| Formula | Symmetry | Theory | Remark | Net magnetic moment [μB/formula unit] |
|---|---|---|---|---|
| tetragonal Mg7NiO8 | P4/mmm, No. 123 | r2SCAN+U | - | 0.00 |
| tetragonal La2YGa | P4/mmm, No. 123 | r²SCAN | - | 0.00 |
| tetragonal Co4LiIn3 | P4/mmm, No. 123 | LDA | another spin order may be lower | 1.38 |
| tetragonal CoNiAg | I4mm, No. 107 | LDA | another spin order may be lower | 2.14 |
| LaRh2Al5 | Immm | r²SCAN | - | 0.00 |
| InTa2Se4 | Imm2 | r2SCAN+rVV10 | - | 0.00 |
| trigonal NiAuSb2 | P-3m1, No. 164 | r²SCAN | - | 0.00 |
| monoclinic Fe3Ir2Pt4Ni3 | P2/m, No. 10 | r²SCAN | another spin order may be lower | 15.67 |
| rhombohedral CsFeF6 | R-3m, No. 166 | r²SCAN | another spin order may be lower | 3.00 |
| tetragonal Al2PI3 | I-42d, No. 122 | r²SCAN | - | 0.00 |
| trigonal Eu2NF2 | P3m1, No. 156 | r²SCAN | - | 13.0 |
| cubic MgRhSb | F-43m, No. 216 | GGA-PBEsol | - | 0.00 |